When Nb3GaN4 (space group Pm-3m) is calculated with DFT (PBEsol), the bulk modulus is 288 GPa.
When Sr4LaO10B3 (space group Cm) is calculated with r2SCAN meta-GGA, the heat of formation is -3.2 eV per atom.